| Compound | Space group | System | Theory | Remark | Defect's acceptor level, above the valence-band top [eV] | Defect's deepest level, from the nearer band edge [eV] |
|---|---|---|---|---|---|---|
| Cd1 Ga4 S1 Sb4 | #160 | N interstitial | r²SCAN+rVV10, against HSE06's band edges | - | 0.30 | 0.30 |
| SrCaMgP2 | Cmc21 | Na on Ca's site | a hydrogen-like model (on r²SCAN+rVV10's band mass) | a hydrogen-like estimate | 0.03 | 0.03 |
| cesium lanthanum cadmium telluride (CsLaCdTe3) | #63 | Ca substituting for La | r²SCAN, against HSE06's band edges | - | 0.54 | 0.54 |